First-principles data

We ran harmonic phonons in HSE06 (as a correction to r2SCAN's, with PBEsol+U's Born charges) on GaCrO3 (C2/m) (element: Ga) and found that its lowest optical phonon at Γ (negative if imaginary) by HSE06 is 109 cm⁻¹, its highest phonon at Γ without the LO shift by HSE06 is 764 cm⁻¹, its lowest phonon among the waves that double the cell (negative if imaginary) by HSE06 is 86 cm⁻¹, its most imaginary phonon (negative, or 0 if there is none) by HSE06 is 0 cm⁻¹, its top of the phonon spectrum by HSE06 is 812 cm⁻¹ and its mean phonon frequency by HSE06 is 418 cm⁻¹.